First-principles data

## YSAt (space group P2<sub>1</sub>/m, monoclinic)
r2SCAN+D3(BJ)+SOC results
E<sub>form</sub>: -1.8 eV per atom

## LaZnPO (space group R-3m, rhombohedral), constrained to the YZnPO lattice
DD-RSH-CAM results
theoretical energy band gap: 2.2 eV
measured: unstrained LaZnPO (phase not stated): optical gap 1.7 eV (direct allowed; weak absorption tail below 3 eV, assigned with bulk data and calculations, optical absorption)

## In2MoO6 (space group P42/mnm), Sn on In's site, in the growth that favours it most
r2SCAN with HSE06 band edges results
remark: further charges may be stable; Its formation energy is below zero at every Fermi level, so either the crystal takes up this defect in bulk, or a competing phase that would limit it isn't listed
charge-state +1 formation energy (E<sub>F</sub> at the VB maximum): -2.62 eV
charge-state 0 formation energy (E<sub>F</sub> at the VB maximum): -0.64 eV

## RbCu2MnCl8 (space group P-1)
r2SCAN+U+rVV10 results
mean net atomic charge of Rb from Bader analysis: 0.89 e
mean net atomic charge of Cu from Bader analysis: 1.02 e
mean net atomic charge of Mn from Bader analysis: 1.61 e
mean net atomic charge of Cl from Bader analysis: -0.57 e

## CaMnGe(001) surface (space group P4/nmm, tetragonal), Ca termination above Ge, from the bulk band edges
HSE06 results
VBM depth below vacuum: 2.4 eV

## UCu<sub>2</sub>P<sub>2</sub> (space group P-3m1, trigonal), (10-10) in-plane biaxial strain of +2.25%, no out-of-plane cell relaxation
HSE06 results
net magnetization: 0.4 μ_B/atom

## YVO<sub>3</sub> (space group C2/c, monoclinic)
r2SCAN+U results
√⟨u_a²⟩ of Y at 298 K: 0.072 angstrom
b-axis RMS displacement of Y at 298 K: 0.072 angstrom
√⟨u_c²⟩ of Y at 298 K: 0.072 angstrom
√⟨u_a²⟩ of V at 298 K: 0.060 angstrom
b-axis RMS displacement of V at 298 K: 0.058 angstrom
√⟨u_c²⟩ of V at 298 K: 0.060 angstrom

## L12 Ni<sub>3</sub>Pt, tin dissolved at low concentration
r2SCAN results
remark: it replaces Pt; with a chemical potential of -0.36 eV for the replaced atom
solution energy relative to the elemental solute: -0.27 eV